First-principles data

We ran MS-PBEl on Ni11Si5 (Pm-3m, cubic) (remark: doubtful: it includes the strain energy of another functional's geometry) and found that its E_form is -0.38 eV/atom.

We ran r²SCAN on Sc3IrAg (Cmcm) and found that its average partial charge on scandium by Bader partitioning is 1.29 e, its average partial charge on iridium by Bader partitioning is -2.46 e and its average partial charge on silver by Bader partitioning is -1.29 e.

We ran r2SCAN+U on MgMn5CrP6O24 (P1, triclinic) and found that its zz component of the Mg electric-field-gradient tensor in its principal axis system is 2.40 ×10²¹ V/m², its (Vxx − Vyy)/Vzz at the Mg site is 0.64, its magnitude of the Mg quadrupole coupling constant is 11.6 MHz, its position of the highest-frequency peak in the magnesium NQR spectrum is 3.25 MHz, its zz component of the Cr electric-field-gradient tensor in its principal axis system is 2.16 ×10²¹ V/m² and its (Vxx − Vyy)/Vzz at the Cr site is 0.87.

When Hf0.54Zr0.46O0.8N0.8 glass is calculated with r2SCAN+rVV10 (remark: a learned potential made the glass; this method failed its lab check; its conductivities tend to be low), the Allen-Feldman thermal conductivity at 600 K is 1.03 W/m·K.

When CuAuRb2Se2 (C2/m, monoclinic) is calculated with PET-OMAD-S+D3(BJ) (machine-learned potential) (remark: without LO-TO splitting), the maximum zone-center phonon frequency (no LO-TO splitting) is 320 cm^-1.

When half-Heusler TiIrAs (F-43m) is calculated with r²SCAN, the mean atomic volume is 17.1 Å^3/atom.

When PbCu2Te2O6Cl2 (P2_1, monoclinic) is calculated with r2SCAN+U, the zz component of the Pb electric-field-gradient tensor in its principal axis system is -14.9 ×10²¹ V/m² and the (Vxx − Vyy)/Vzz at the Pb site is 0.50.

When Co2HfSiB (I4mm, tetragonal) is calculated with r²SCAN, the zz component of the Hf electric-field-gradient tensor in its principal axis system is -9.88 ×10²¹ V/m², the (Vxx − Vyy)/Vzz at the Hf site is 0.00, the magnitude of the Hf quadrupole coupling constant is 805 MHz, the position of the highest-frequency peak in the hafnium NQR spectrum is 172 MHz, the zz component of the Co electric-field-gradient tensor in its principal axis system is -0.91 ×10²¹ V/m² and the (Vxx − Vyy)/Vzz at the Co site is 0.55.

We ran r2SCAN+rVV10 on Ba3BiP (Pnma) and found that its bulk/shear modulus ratio is 2.33, its vl is 3.00 km s⁻¹, its shear-wave speed cs is 1.56 km s⁻¹, its Debye velocity is 1.75 km s⁻¹, its Debye temperature is 149 K and its κph,min is 0.28 W/m·K.

When Bi4Te3S3 (R3m, rhombohedral) (at 300 K) is calculated with r2SCAN+rVV10, the frequency below which phonons contribute 50% of κL in 100 nm grains is 29 cm^-1 and the frequency below which phonons contribute 90% of κL in 100 nm grains is 105 cm^-1.

When Tb on Cu's site in Cu3VSe4 (P-43m) is calculated with r2SCAN with HSE06 band edges, the zero-phonon energy for hole capture at a centre of charge 0 is 0.89 eV, the lattice reorganization energy λ (h⁺ capture, initial q = 0) is 0.52 eV, the average phonon energy ⟨ħω⟩ for hole trapping at a defect of charge 0 is 9 meV, the Huang–Rhys factor S (lower bound, hole capture, q = 0) is 58.2 and the classical barrier for nonradiative hole capture in charge state 0 is 0.07 eV.

We ran r2SCAN+rVV10 on ScTe3 (Cmcm, orthorhombic) and found that its DOS at EF with SOC is 0.25 per eV per atom.

We ran r²SCAN on Cu8SiSe6 (Pmn21) and found that its occupation n_3d per Cu atom is 9.8, its DOS-weighted average of E − E_VBM over occupied Cu 3d states is -2.23 eV, its occupation n_3p per Si atom is 2.3, its occupation n_4p per Se atom is 4.8 and its DOS-weighted average of E − E_VBM over occupied Se 4p states is -4.24 eV.

When ZrBaP2 (R-3m, rhombohedral) is calculated with r²SCAN, the E_form is -1.36 eV/atom.

We ran HSE06 on C10H7Br2NO3S (P-1, triclinic) and found that its calculated E_gap is 3.56 eV.

We ran r2SCAN+rVV10 on the tantalum pentoxide (111)/titanium nitride (001) interface (remark: this method failed a lab check: a work of adhesion's change between two substrates) and found that its separation work is 1.34 J m⁻², its effective work of adhesion min(W_sep, 2γ_metal) is 1.34 J m⁻² and its contact angle (CA) is 104 degrees.